{"compound": "CoNbO4", "space_group": "C2/m, #12", "method": "r²SCAN+U", "heat capacity per unit mass at 300 K [J g⁻¹ K⁻¹]": 0.491}
{"compound": "Ni7Fe22O40", "space_group": "C2", "method": "r²SCAN+U", "net magnetization [μB per atom]": 0.35}
{"compound": "ordered TiTa0.5Nb0.5", "space_group": "Pmm2, #25", "system": "1 + 1 superlattice", "method": "HSE", "remark": "doubtful: it includes the strain energy of another functional's geometry", "E_f [eV atom⁻¹]": 0.08}
{"compound": "KSi2N3", "space_group": "Cmc21, #36", "method": "r²SCAN", "B0 [GPa]": 200}